Calculated properties

[PET-MAD-S 1.6 (machine-learned potential)] Ag2P2S7 (C2/m): volume of the unit cell = 507.4 Å³, number of atoms in the cell = 22
[r²SCAN] BaZnOS (P63mc): volume of the unit cell (8 atoms) = 171.7 Å³, volume per atom = 21.47 Å³
[DFT-LDA] Cu2ZnGeTe4 (I-42m): volume of the unit cell = 420.4 Å³, number of formula units Z = 2
[HSE] Pd₃O₄ (Cmmm, No. 65): volume of the unit cell (Z = 2) = 172.8 Å³
[r²SCAN+rVV10] Fe₂NiPdAl₄ (P4/mmm, No. 123): volume of the unit cell (8 atoms) = 100.9 Å³, volume per atom = 12.61 Å³
[r²SCAN] MnAl3 (P42/mnm): volume of the unit cell (Z = 4) = 260.0 Å³
[HSE] BiCuOS (P4/nmm, No. 129): volume of the unit cell (Z = 2) = 128.2 Å³
[HSE] Li3VSe4 (P-43m): volume of the unit cell (Z = 1) = 238.1 Å³
[MACE-MPA-0 (machine-learned potential)] HfFe₆Ge₆ (P6/mmm, No. 191): volume of the unit cell = 179.2 Å³, number of atoms in the cell = 13, volume per atom = 13.79 Å³
[HSE] GeS2 (I-42d): volume of the unit cell (Z = 4) = 296.2 Å³
[r²SCAN+rVV10] alpha-PbO (P4/nmm, No. 129): volume of the unit cell (4 atoms) = 79.31 Å³
[r²SCAN] ThCr2Si2-type BaRu2As2 (I4/mmm): volume of the unit cell (10 atoms) = 215.1 Å³
[GGA-PBEsol] BaSrTiSnO₆ (I4̄, No. 82): volume of the unit cell (Z = 2) = 259.8 Å³
[MACE-MPA-0 (machine-learned potential)] Zn₃Sb₂O₈ (C2/c, No. 15): volume of the unit cell = 802.7 Å³, number of formula units Z = 4
[MACE-MPA-0 (machine-learned potential)] MoCuAl₄ (P4/mmm, No. 123) (remark: doubtful: it relaxed to a cell whose proportions differ from the given one's by over 8%): volume of the unit cell (Z = 1) = 101.0 Å³
[r²SCAN] Mg4NiCu2 (R-3m): volume of the unit cell (hexagonal axes, Z = 3) = 348.0 Å³
[DFT-LDA] RbZnCO3F (P-6m2): volume of the unit cell (Z = 1) = 88.27 Å³
[PET-MAD-S 1.6 (machine-learned potential)] Cu₃Ag (I4/mmm, No. 139): volume of the unit cell (8 atoms) = 103.8 Å³, volume per atom = 12.98 Å³
[r²SCAN] CaPaF₆ (Fm3̄m, No. 225): volume of the unit cell = 707.5 Å³, number of formula units Z = 4
[r²SCAN] InGa₂BAsP₃ (Cm, No. 8): volume of the unit cell = 316.5 Å³, number of formula units Z = 2, volume per atom = 19.78 Å³
[PBE+rVV10L] MoSSe (P6̄m2, No. 187): volume of the unit cell = 116.7 Å³, number of atoms in the cell = 6, volume per atom = 19.45 Å³
[r²SCAN] NiSi₃P₄ (I4̄2m, No. 121): volume of the unit cell = 277.1 Å³, number of atoms in the cell = 16, volume per atom = 17.32 Å³
[r²SCAN] LaDyNi3P3O (P4/nmm): volume of the unit cell (18 atoms) = 271.3 Å³
[r²SCAN+U] LaMnF₆ (C2/c, No. 15): volume of the unit cell = 398.4 Å³, number of formula units Z = 4